[r²SCAN] VMo2Rh9 (P4/mmm, No. 123): EFG tensor eigenvalue V_zz for V = -0.41 ×10²¹ V/m², V quadrupolar asymmetry parameter η_Q = 0.00, magnitude of the V quadrupole coupling constant = 0.511 MHz, highest-frequency V NQR line = 0.110 MHz, EFG tensor eigenvalue V_zz for Mo = 0.32 ×10²¹ V/m², Mo quadrupolar asymmetry parameter η_Q = 0.00
[r²SCAN] Ti2MnCoPt2Ga2 (P-4m2, No. 115): EFG tensor eigenvalue V_zz for Co = 0.49 ×10²¹ V/m², Co quadrupolar asymmetry parameter η_Q = 0.00, magnitude of the Co quadrupole coupling constant = 4.93 MHz, highest-frequency Co NQR line = 1.06 MHz
[r²SCAN] ordered BaIn0.5Ga0.5 (P4/mmm, No. 123): EFG tensor eigenvalue V_zz for Ba = 0.31 ×10²¹ V/m², Ba quadrupolar asymmetry parameter η_Q = 0.00, magnitude of the Ba quadrupole coupling constant = 1.80 MHz, highest-frequency Ba NQR line = 0.898 MHz, In quadrupolar asymmetry parameter η_Q = 0.00
[r²SCAN] Nb2RhPt6 (C2/m, No. 12): EFG tensor eigenvalue V_zz for Nb = 1.86 ×10²¹ V/m², Nb quadrupolar asymmetry parameter η_Q = 0.88, magnitude of the Nb quadrupole coupling constant = 14.4 MHz, highest-frequency Nb NQR line = 2.24 MHz, EFG tensor eigenvalue V_zz for Rh = -7.12 ×10²¹ V/m², Rh quadrupolar asymmetry parameter η_Q = 0.24
[r²SCAN] KNa2MgH5 (Immm, No. 71): EFG tensor eigenvalue V_zz for K = 1.55 ×10²¹ V/m², K quadrupolar asymmetry parameter η_Q = 0.20, magnitude of the K quadrupole coupling constant = 2.26 MHz, highest-frequency K NQR line = 1.14 MHz, EFG tensor eigenvalue V_zz for Na = 0.54 ×10²¹ V/m², Na quadrupolar asymmetry parameter η_Q = 0.50
[r²SCAN] ZnBeCr4S8 (F-43m, No. 216): EFG tensor eigenvalue V_zz for Zn = 0.147 ×10²¹ V/m², Zn quadrupolar asymmetry parameter η_Q = 0.00, magnitude of the Zn quadrupole coupling constant = 0.434 MHz, highest-frequency Zn NQR line = 0.130 MHz, EFG tensor eigenvalue V_zz for Be = 0.017 ×10²¹ V/m², Be quadrupolar asymmetry parameter η_Q = 0.00
[r²SCAN] Sr2MgUS5 (Cmc21, No. 36): EFG tensor eigenvalue V_zz for Mg = 2.27 ×10²¹ V/m², Mg quadrupolar asymmetry parameter η_Q = 0.47, magnitude of the Mg quadrupole coupling constant = 10.9 MHz, highest-frequency Mg NQR line = 3.15 MHz
[r²SCAN+U] CaVF6 (P-1, No. 2): EFG tensor eigenvalue V_zz for Ca = -0.93 ×10²¹ V/m², Ca quadrupolar asymmetry parameter η_Q = 0.24, magnitude of the Ca quadrupole coupling constant = 0.920 MHz, highest-frequency Ca NQR line = 0.196 MHz, EFG tensor eigenvalue V_zz for V = 11.4 ×10²¹ V/m², V quadrupolar asymmetry parameter η_Q = 0.09